Computed values

Task: estimate the r²SCAN+rVV10, averaged at 300 K result for Cr2GeSe4 (C2/m).
Answer: average effective mass of holes 0.52 m_0

Q: What does r²SCAN+rVV10, averaged at 300 K give for Pb2P2Se6 (R-3, No. 148)?
A: The average effective mass of holes is 0.75 m_0.

Task: estimate the r²SCAN+rVV10, averaged at 300 K result for Cd2SbI (I-42d, No. 122).
Answer: average effective mass of holes 0.81 m_0

Q: What does r²SCAN, averaged at 300 K give for HgZn3Se4 (I-42m)?
A: The average effective mass of holes is 0.63 m_0.

Task: estimate the r²SCAN+rVV10, averaged at 300 K result for BiOAt (Pnma, No. 62).
Answer: average effective mass of holes 0.62 m_0

Task: estimate the a calculation of effective masses (r²SCAN on HSE06's structure, without spin-orbit coupling) result for SnMg2O4 (Cmmm, No. 65).
Answer: average effective mass of holes 2.41 m_0, electron DOS mass 0.36 m_0, m*e along the lightest axis 0.32 m_0, heaviest principal electron mass 0.40 m_0, CB to CB+1 separation ΔE at the CBM k-point 3.55 eV and m*_DOS,h 6.21 m_0

Q: What does a calculation of effective masses (r²SCAN on HSE06's structure, without spin-orbit coupling) give for InRhK2H6 (R3m, No. 160)?
A: The average effective mass of holes is 3.04 m_0, the electron DOS mass is 1.19 m_0, the m*e along the lightest axis is 0.45 m_0, the heaviest principal electron mass is 0.68 m_0, the CB to CB+1 separation ΔE at the CBM k-point is 2.19 eV and the m*_DOS,h is 8.62 m_0.

Q: What does r²SCAN+rVV10, averaged at 300 K give for Pb5Bi2S8 (P-3m1)?
A: The average effective mass of holes is 0.65 m_0.